| Formula | Symmetry | System | lab value | Method | Result |
|---|---|---|---|---|---|
| NbFePt2 | P4/mmm, no. 123 | on the lattice of NbZnPt2 | - | PBEsol+DMFT | electronic specific-heat coefficient γ 23.376 mJ/(mol K²) |
| Hf5Ru6In | Immm, no. 71 | - | - | DFT-r2SCAN | convex hull distance ΔE_hull 0.0 meV per atom; cohesive energy 6.78 eV per atom; density of states at the Fermi level 0.22 per eV per atom; unrenormalised electronic heat capacity coefficient 6.1 mJ/(mol K²); crystallographic density D_x 13.35 g cm⁻³; formation energy E_f calculated with spin–orbit coupling (SOC) -0.784 eV per atom |
| Pt4Ni5 | - | (100) film, about 8 Å thick ({110} on the underlying cubic axes), with Co for the outermost Ni | - | PBEsol+DMFT | electronic specific-heat coefficient γ 259.74 mJ/(mol K²) |
| brannerite-type magnesium metavanadate (MgV2O6) | - | - | standard entropy = 161 J/(mol K) (298 K) | r2SCAN+rVV10 | vib. entropy (50 K) 9.0 J/(mol K); vib. entropy (100 K) 36.0 J/(mol K); vib. entropy (200 K) 100.8 J/(mol K); vib. entropy (298 K) 157.5 J/(mol K); vib. entropy (600 K) 285.3 J/(mol K); vib. entropy (1000 K) 392.4 J/(mol K) |